DFT results

## BiS (P-3m1)
r²SCAN+rVV10 results
unit-cell volume: 331.3 Å³
number of atoms in the cell: 12

## VPd3Cu2 (P4/mmm)
DFT (PBEsol) results
unit-cell volume (6 atoms): 79.35 Å³
volume per atom: 13.22 Å³

## mercury palladium fluoride HgPd2F6 (R3)
r2SCAN meta-GGA results
unit-cell volume (hexagonal axes): 422.6 Å³
number of formula units Z: 3
volume per atom: 15.65 Å³

## Mn2NiN (I4/mmm)
r²SCAN+rVV10 results
unit-cell volume: 87.28 Å³
number of atoms in the cell: 8
volume per atom: 10.91 Å³

## hafnium titanium nitride Hf2Ti3N5 (I4/mmm)
rSCAN results
unit-cell volume: 208.1 Å³
number of formula units Z: 2

## intermetallic Mg3Cu2In2 (P2/m)
DFT (PBEsol) results
unit-cell volume: 130.1 Å³
number of atoms in the cell: 7

## Pb3S2I2 (C2/m)
optB86b-vdW results
unit-cell volume (14 atoms): 479.9 Å³

## scandium indium telluride ScInTe3 (Cmc21)
r²SCAN+rVV10 results
unit-cell volume (Z = 4): 660.2 Å³

## titanium tin oxide Ti3SnO8 (Immm)
PET-MAD-S 1.6+D3(BJ) (machine-learned potential) results
unit-cell volume (24 atoms): 258.2 Å³
volume per atom: 10.76 Å³

## tantalum niobium carbide TaNbC2 (P4/mmm)
PET-MAD-S 1.6 (machine-learned potential) results
unit-cell volume: 44.82 Å³
number of atoms in the cell: 4

## BaSiClF5 (I4mm)
r2SCAN meta-GGA results
unit-cell volume: 343.6 Å³
number of atoms in the cell: 16

## Cs2MnH3F3 (Fmm2)
DFT (PBE) results
unit-cell volume (36 atoms): 761.0 Å³
volume per atom: 21.14 Å³